## Li2CuCoF6 (#14)
r2SCAN+U results
mean Bader charge on lithium atoms: 0.92 e
mean Bader charge on copper atoms: 1.40 e
mean Bader charge on cobalt atoms: 1.55 e
mean Bader charge on fluorine atoms: -0.80 e

## Mg2Pd2Zn3 (#12)
DFT (r2SCAN) results
mean Bader charge on magnesium atoms: 1.57 e
mean Bader charge on palladium atoms: -1.40 e
mean Bader charge on zinc atoms: -0.12 e